Simulation summary

Mg₂Hf₅Zr₃Zn₂ (Imm2, orthorhombic)
functional: HSEsol
unit cell volume: 504.5 Å³
number of formula units Z: 2